Computed values

- Ba₂(O₂)F₂ (C2/m): DFT-r2SCAN formation enthalpy -3.09 eV/atom
- CaO₃ (P4̄2₁m): DFT-HSE06 formation enthalpy -1.27 eV/atom
- CuAl₂Sn₂P₅ (P2₁2₁2): r²SCAN+rVV10 formation enthalpy -0.36 eV/atom
- MgIr₂Zn₃Ge₂ (P3m1): DFT-r2SCAN formation enthalpy -0.36 eV/atom
- CoIr2PdSi4 (Pm): SevenNet-l3i5 (machine-learned potential) formation enthalpy -0.62 eV/atom
- Cs₃RbCu₂F₉ (P3̄m1): DFT-r2SCAN formation enthalpy -2.46 eV/atom
- Zr₄NO (I4₁md): WC (remark: doubtful: it includes the strain energy of another functional's geometry) formation enthalpy -1.73 eV/atom
- cubic ZrO₂ (Fm3̄m): r²SCAN0 formation enthalpy -3.78 eV/atom [expt.: ZrO2 (phase not stated): formation enthalpy = -1101.3 kJ/mol, or -3.8047 eV/atom (298 K)]
- Y₂ZnAl (Amm2): DFT-HSE06 formation enthalpy -0.43 eV/atom
- CsMg₄Mn₆O₁₅ (Im3̄m): r²SCAN+U formation enthalpy -2.34 eV/atom
- BaSr2CaIr4 (Pm), 2 + 2 superlattice: DFT-PBEsol formation enthalpy -0.17 eV/atom
- Gd₂Ag₂TeSe₃ (Cm): r²SCAN+rVV10 formation enthalpy -1.31 eV/atom
- Li₂BaSe₂ (I4/mmm): DFT-r2SCAN formation enthalpy -1.80 eV/atom
- C₂CdN₂S₂ (P2₁/c): DFT-r2SCAN (remark: doubtful: it includes the strain energy of another functional's geometry) formation enthalpy 0.07 eV/atom [expt.: C2CdN2S2 (phase not stated): formation enthalpy = 12.43 kcal/mol (298 K)]
- CuTi₂MoO₆ (R3): r²SCAN+U formation enthalpy -2.49 eV/atom
- MoNbO₄ (P4̄2₁m): DFT-r2SCAN formation enthalpy -2.42 eV/atom
- EuCuOTe (P4/nmm): DFT-r2SCAN formation enthalpy -1.74 eV/atom
- SrGa2S4 (Fddd): DFT-r2SCAN formation enthalpy -1.38 eV/atom
- Mg₂Zn₄Se₅Te (Cm): TM (remark: doubtful: it includes the strain energy of another functional's geometry) formation enthalpy -0.74 eV/atom
- ordered AlP₀.₁₂₅As₀.₈₇₅ (R3m): r²SCAN+D3(BJ)-ATM (remark: doubtful: it includes the strain energy of another functional's geometry) formation enthalpy -0.62 eV/atom
- Pb₃O₂Br₂ (C2/m): r²SCAN+rVV10 formation enthalpy -1.19 eV/atom [expt.: Pb3O2Br2 (Pnma): formation enthalpy = -1.0928 eV/atom]
- MgFe₂PdO₆ (R3): DFT-HSE06 formation enthalpy -1.50 eV/atom
- Zn5OS4 (I-4): r²SCAN+rVV10 formation enthalpy -1.07 eV/atom
- Cr₄AlN₃ (P6₃/mmc): MS1 (remark: doubtful: it includes the strain energy of another functional's geometry) formation enthalpy -0.45 eV/atom
- YNi3Zn2 (Cmmm): DFT (LDA) (remark: doubtful: it includes the strain energy of another functional's geometry) formation enthalpy -0.42 eV/atom
- NbV₃O₁₀ (P2₁): r²SCAN+U formation enthalpy -2.47 eV/atom
- Tl2Mn3Te6 (C2/m): DFT-r2SCAN formation enthalpy -0.42 eV/atom
- CaN₂I₂ (C2/m): r²SCAN+rVV10 formation enthalpy -1.11 eV/atom
- C₁₂H₁₂CoS (C2): r²SCAN+rVV10 formation enthalpy -0.01 eV/atom
- InIr₃Te₅ (P2/m): DFT-r2SCAN formation enthalpy -0.36 eV/atom
- CsCl-type FeCo: DFT-r2SCAN formation enthalpy -0.22 eV/atom
- Ag₈Sn₃ (C2/m): DFT-PBEsol formation enthalpy -0.02 eV/atom